First-principles data

orthorhombic Ti<sub>5</sub>Ge<sub>2</sub>Si<sub>2</sub> in Cmce, No. 64 by r²SCAN => mean Bader charge on titanium atoms 1.26 e, mean Bader charge on germanium atoms -1.53 e, mean Bader charge on silicon atoms -1.61 e
orthorhombic CsGd<sub>2</sub>Ag<sub>3</sub>Te<sub>5</sub> in Cmcm, No. 63 by r²SCAN+rVV10 => mean Bader charge on cesium atoms 0.77 e, mean Bader charge on silver atoms 0.11 e, mean Bader charge on gadolinium atoms 1.75 e, mean Bader charge on tellurium atoms -0.92 e
Sr2MgIn2 in C2/m by r²SCAN => mean Bader charge on strontium atoms 1.31 e, mean Bader charge on magnesium atoms 1.13 e, mean Bader charge on indium atoms -1.87 e
BaZn2Bi2 in Pnma by r²SCAN+rVV10 => mean Bader charge on barium atoms 1.31 e, mean Bader charge on zinc atoms 0.17 e, mean Bader charge on bismuth atoms -0.82 e
CuTi2(PO4)3 in R-3c by r²SCAN => mean Bader charge on copper atoms 0.91 e, mean Bader charge on titanium atoms 2.45 e, mean Bader charge on phosphorus atoms 3.91 e, mean Bader charge on oxygen atoms -1.46 e
EuRh3Ge7 in R-3c by r²SCAN => mean Bader charge on europium atoms 1.41 e, mean Bader charge on rhodium atoms -0.68 e, mean Bader charge on germanium atoms 0.09 e
monoclinic Cu<sub>5</sub>Au<sub>6</sub>Zn in P2/m, No. 10 by r²SCAN => mean Bader charge on copper atoms 0.35 e, mean Bader charge on gold atoms -0.40 e, mean Bader charge on zinc atoms 0.65 e
monoclinic Li<sub>6</sub>CoOF<sub>6</sub> in C2/m, No. 12 by r²SCAN+U => mean Bader charge on lithium atoms 0.91 e, mean Bader charge on cobalt atoms 1.37 e, mean Bader charge on oxygen atoms -1.41 e, mean Bader charge on fluorine atoms -0.91 e
orthorhombic YAg<sub>7</sub>Al<sub>5</sub> in Imm2, No. 44 by r²SCAN => mean Bader charge on yttrium atoms 1.71 e, mean Bader charge on silver atoms -0.83 e, mean Bader charge on aluminum atoms 0.81 e
orthorhombic Hf<sub>3</sub>CuN in Cmcm, No. 63 by r²SCAN => mean Bader charge on hafnium atoms 1.29 e, mean Bader charge on copper atoms -1.86 e, mean Bader charge on nitrogen atoms -2.02 e
orthorhombic La<sub>2</sub>SbTe in Pmmn, No. 59 by r²SCAN+rVV10 => mean Bader charge on lanthanum atoms 1.55 e, mean Bader charge on antimony atoms -1.70 e, mean Bader charge on tellurium atoms -1.40 e
hexagonal Zr<sub>4</sub>C<sub>2</sub>SbP in P-6m2, No. 187 by r²SCAN => mean Bader charge on zirconium atoms 1.74 e, mean Bader charge on carbon atoms -2.17 e, mean Bader charge on antimony atoms -1.06 e, mean Bader charge on phosphorus atoms -1.58 e